Simulation summary

* C₁₈H₁₂F₂O₆ [P2₁/c]: DFT-r2SCAN r2SCAN gap without the coupling 4.08 eV
* GeSc₂S₄ [C2/m]: DFT-r2SCAN (remark: doubtful) mean electron effective mass 0.71 electron masses
* KSbO3 [R-3], at 600 K: DFT-r2SCAN median free path (heat carriers) 15 nm, median speed (heat carriers) 3.1 km/s, median lifetime (heat carriers) 4.8 ps
* CaY₂VO₆ [P1]: r2SCAN+U net magnetic moment 0.10 μB per atom
* gamma-copper monobromide: DFT-r2SCAN highest polar longitudinal frequency 158 cm-1 [experiment: zone-centre LO phonon = 165 cm⁻¹ (zincblende)]
* Sr2N [Fd-3m]: optB86b-vdW density 3.75 g/cm³, energy above competing phases 29 meV/atom, states at Fermi level 0.23 per eV per atom [experiment: Sr2N (R-3m): density = 3.547 g/cm³ (X-ray)]
* In₂NpBr₆ [P2₁/c]: r2SCAN+U magnetisation 0.11 T
* Sc₈P₃Te₄Se [R3̄m]: DFT-r2SCAN reflectance (450 nm) 29 %, reflectance (550 nm) 31 %, reflectance (633 nm) 34 %, reflectance (650 nm) 34 %
* Cu₂MnSnTe₂S₂ [C2]: r2SCAN + SOC magnetic anisotropy constant 0.17 MJ/m³, magnetic anisotropy energy 0.21 meV per magnetic atom
* CuAlP₂S₆ [R3]: DFT-r2SCAN volume 20.7 Å³ per atom
* Ca4GeN4 [P21/c]: r2SCAN with HSE06 band edges p type limit above valence band 0.82 eV, n type limit below conduction band -0.64 eV
* ZrSiO4 [I41/amd], Al on Si's site next to N on O's site: DFT-r2SCAN metastable transition level above valence band (+1/0) 0.87 eV, metastable transition level above valence band (0/-1) 1.25 eV
* BaGdSi₄N₇ [P6₃mc]: DFT-r2SCAN mean electron effective mass 0.52 electron masses
* D022 NbPd₃: PET-OMat-S (machine-learned potential) lowest optical phonon at the zone centre (negative if imaginary) 146.1 cm⁻¹
* Cs2GeSe3 [C2/m]: r2SCAN+rVV10 field gradient Vzz (Ge) -8.19 ×10²¹ V/m², field gradient's asymmetry (Ge) 0.78, quadrupole coupling size (Ge) 38.8 MHz, highest NQR line (Ge) 6.15 MHz
* MgTiNiCu [F4̄3m]: DFT-PBEsol lowest optical phonon at the zone centre (negative if imaginary) 115.3 cm⁻¹, electron-phonon coupling constant λ 0.432, electrons' mean free path at 300 K 3.580 nm
* kesterite CZGeS [I4̄], +3% biaxial strain in the (110) plane: MACE-MPA-0+D3(BJ) (machine-learned potential) lowest optical phonon at the zone centre (negative if imaginary) 76.25 cm⁻¹
* BiFeSbO₆ [P312], at 300 K: r2SCAN+U frequency below which heat is carried (50%) 57 cm-1, frequency below which heat is carried (90%) 199 cm-1
* SrCa₂Cd₃Se₆ [C2]: DFT-r2SCAN mean electronic relative permittivity 6.799, long-wavelength refractive index (mean over directions) 2.607
* ScAlN₂ [P4̄m2]: DFT-HSE06 volume 12.3 Å³ per atom
* Y3Te2Se [C2/m]: r2SCAN+rVV10 interband ε2 (3 eV) 2.5, interband ε2 (5 eV) 7.8
* HgZnO2 [R-3m]: DFT-HSE06 theoretical least direct gap 2.32 eV
* CdTe(111)B (F4̄3m)/LaBr₃(101̄0) (P6₃/m) interface: r2SCAN+rVV10 work of separation 0.311 J/m², shortest distance across 2.97 Å, interface dipole -0.0294 eV
* Ba₅Sb₂O₂ [P4/mmm]: DFT-HSE06 theoretical least direct gap 0.87 eV